Simulation summary

Q: What does DFT (PBE) give for Zr6Co7Sn16 (Fm-3m, #225)?
A: The cell volume (Z = 4) is 2289 Å³.

Q: What does PET-MAD-S 1.6 (machine-learned potential) give for reidite (zirconium silicate) (I41/a, #88)?
A: The cell volume is 236.3 Å³ and the number of atoms in the cell is 24.

Q: What does DFT (PBEsol) give for Zr2Nb3MoN6 (Amm2, #38)?
A: The cell volume is 257.5 Å³ and the number of formula units Z is 2.

Q: What does DFT (PBEsol) give for Nb2V2CN3 (P3m1, #156)?
A: The cell volume is 77.52 Å³, the number of formula units Z is 1 and the volume per atom is 9.690 Å³.

Q: What does WC give for wurtzite gallium arsenide?
A: The cell volume (4 atoms) is 92.44 Å³ and the volume per atom is 23.11 Å³.

Q: What does DFT (r2SCAN) give for CaPb2TeO6 (P-3, #147)?
A: The cell volume is 193.1 Å³ and the number of atoms in the cell is 10.

Q: What does DFT (PBE) give for AgCl (P63mc)?
A: The cell volume (4 atoms) is 110.9 Å³.

Q: What does optB88-vdW give for SnPt2SSe5 (P3m1)?
A: The cell volume (Z = 1) is 209.6 Å³.

Q: What does HISS give for bismuth arsenate (BiAsO4) (Pbcn, #60)?
A: The cell volume is 309.9 Å³, the number of formula units Z is 4 and the volume per atom is 12.91 Å³.

Task: estimate the DFT (r2SCAN) result for Pd21PtGe8Te6 (Cm, #8).
Answer: cell volume (72 atoms) 1269 Å³ and volume per atom 17.62 Å³

Task: estimate the DFT (r2SCAN) result for LaBiSc2O6 (R3, #146).
Answer: cell volume (hexagonal axes, 30 atoms) 406.3 Å³ and volume per atom 13.54 Å³

Task: estimate the DFT (r2SCAN) result for CdS (C2) (remark: doubtful: this method may have relaxed the cell to another structure than the given one).
Answer: cell volume (Z = 6) 261.4 Å³

Q: What does DFT (r2SCAN) give for TbInSiO5 (C2/c, #15)?
A: The cell volume is 394.9 Å³ and the number of formula units Z is 4.

Q: What does DFT (r2SCAN) give for Cu2InSe2S (Cc, #9)?
A: The cell volume is 524.2 Å³ and the number of formula units Z is 4.

Q: What does DFT (r2SCAN) give for CaBe2N2 (P4/mbm)?
A: The cell volume is 107.6 Å³, the number of atoms in the cell is 10 and the volume per atom is 10.76 Å³.

Q: What does DFT (r2SCAN) give for LiIrTe2 (P-3m1, #164)?
A: The cell volume (4 atoms) is 88.20 Å³.

Task: estimate the DFT (PBEsol) result for InGa3PSbAs2 (Pmm2, #25).
Answer: cell volume 197.5 Å³, number of atoms in the cell 8 and volume per atom 24.68 Å³

Task: estimate the DFT (r2SCAN) result for Na2ZnS2 (Ibam, #72).
Answer: cell volume (Z = 4) 417.0 Å³ and volume per atom 20.85 Å³

Task: estimate the DFT (r2SCAN) result for GaAl2 (P-3m1).
Answer: cell volume (3 atoms) 49.15 Å³

Task: estimate the DFT (r2SCAN) result for B6N2P2SbAs (P1, #1).
Answer: cell volume 143.1 Å³ and number of atoms in the cell 12

Q: What does optPBE-vdW give for AuInSn (Ima2, #46)?
A: The cell volume (Z = 4) is 292.8 Å³ and the volume per atom is 24.40 Å³.

Task: estimate the r2SCAN+rVV10 result for VHTeSe (R3m).
Answer: cell volume (hexagonal axes, 12 atoms) 202.4 Å³

Q: What does DFT (r2SCAN) give for MgHfTaN3 (R3m, #160)?
A: The cell volume (hexagonal axes, Z = 3) is 197.6 Å³.

Task: estimate the DFT (r2SCAN) result for TiTaNb6 (Amm2, #38).
Answer: cell volume (Z = 2) 286.8 Å³